DFT results

triclinic LiMoP₂O₇ [P1, no. 1] by r²SCAN+U (remark: the magnetic order is undecided) -> largest atomic moment 1.75 μB, magnetisation 0.26 T, lead of parallel spins over the best other order -0.1 meV per magnetic atom